Within r2SCAN, Ti3CTe (Cmcm) is found to have a unscreened plasma energy of free electrons of 2.18 eV, a least unscreened plasma energy over polarisations of 1.59 eV, a lowest plasmon of 18.62 eV, a plasmonic quality −ε1/ε2 at 633 nm of 0.01, a sunlight absorbed by an opaque piece of 46 % and a daylight through a 10 nm film of 31 %. Within r2SCAN, the Ba-Ag-Ga compound Ba3Ag2Ga9 (Immm, no. 71) is found to have a unscreened plasma energy of free electrons of 3.25 eV, a least unscreened plasma energy over polarisations of 2.82 eV, a lowest plasmon of 11.49 eV, a plasmonic quality −ε1/ε2 at 633 nm of 0.10, a sunlight absorbed by an opaque piece of 39 % and a daylight through a 10 nm film of 18 %. Within r2SCAN, Nb4NiC2 (niobium nickel carbide) (Cmcm, no. 63) is found to have a unscreened plasma energy of free electrons of 2.85 eV, a least unscreened plasma energy over polarisations of 2.23 eV, a lowest plasmon of 20.88 eV, a sunlight absorbed by an opaque piece of 43 %, a daylight through a 10 nm film of 23 % and a width of hyperbolic range of 0.00 eV. Ba2Pd6CuSb (C2/m) was studied in r2SCAN, where its unscreened plasma energy of free electrons equals 2.57 eV, its least unscreened plasma energy over polarisations equals 2.14 eV, its sunlight absorbed by an opaque piece equals 47 %, its daylight through a 10 nm film equals 25 %, its width of hyperbolic range equals 0.00 eV and its mean interband ε2 from 800 to 2500 nm equals 25.